compound & symmetry & system & method & V$_{RPBE}$ [Å^3/atom] & RPBE enthalpy of formation ΔH$_{f}$ at 0 K [eV atom⁻¹] & highest RPBE on-site magnetic moment [μ_B] \\
\hline
hexagonal NiMoN$_{2}$ & P6$_{3}$/mmc & compare: mixture & RPBE & 9.65 & 0.044 & 0.88 \\